First-principles data

formula  system  theory  remark  mean distance between the dopant and its 12 nearest neighbours [Å]
orthorhombic perovskite TiBaO3  lutetium atom occupying a barium lattice site, Lu doping level: 12.5%  r²SCAN  doubtful: the result may have an error that comes from the set-up or the analysis  2.753